Calculated properties

SevenNet-l3i5 (machine-learned potential) gives barium vanadium cobalt oxide (BaV$_{2}$CoO$_{8}$) (P-3) a unit-cell volume (12 atoms) of 186.9 Å³.

r2SCAN+rVV10 predicts that MoSbAs (Cmc2$_{1}$) has a unit-cell volume (Z = 4) of 231.2 Å³.

r2SCAN gives lutetium ruthenium carbide (LuRu$_{3}$C) (Pm-3m) a unit-cell volume of 69.20 Å³ and a number of formula units Z of 1.

r2SCAN gives titanium nickel phosphide (Ti$_{4}$Ni$_{2}$P$_{3}$) (Amm2) a unit-cell volume of 235.4 Å³ and a number of formula units Z of 2.

PBE predicts that CdHgSSe (R3m) has a unit-cell volume (hexagonal axes) of 339.9 Å³ and a number of atoms in the cell of 12.

HSE06 predicts that alpha-Zn3P2 (P42/nmc) has a unit-cell volume of 746.8 Å³ and a number of atoms in the cell of 40.

r2SCAN predicts that LiCu3MnTe4 (P-43m) has a unit-cell volume (9 atoms) of 222.9 Å³.

HSE06 gives lithium palladium carbide (Li$_{2}$PdC$_{6}$) (R-3m) a unit-cell volume (hexagonal axes) of 418.5 Å³ and a number of formula units Z of 3.

PBEsol gives MgP (P-6m2) a unit-cell volume of 73.41 Å³ and a number of formula units Z of 2.

PET-OMAD-S (machine-learned potential) predicts that Ta2AsP (Pc) has a unit-cell volume of 130.1 Å³ and a number of atoms in the cell of 8.

PBE gives yttrium gallium germanide (Y$_{3}$GaGe$_{2}$) (Cmcm) a unit-cell volume of 559.2 Å³ and a number of formula units Z of 4.

vdW-DF gives hafnium tungsten oxide (HfWO$_{5}$) (Cc) a unit-cell volume (Z = 4) of 363.8 Å³.